YbCd2Sb2 (space group No. 164) was studied in rVV10, where its density of states N(E) averaged over approximately EF ± 0.2 eV equals 0.037 states/eV per atom.